Calculated properties

formula & space group & functional & result \\
\hline
Y2Ti2O5S2 & I4/mmm & r2SCAN+rVV10 & valence-band-edge weight projected onto oxygen p orbitals 9 % \\
K3CuO2 & P4_2/mnm, No. 136 & r²SCAN & valence-band-edge weight projected onto oxygen p orbitals 48 %; Cu-d weight at the VB edge 47 % \\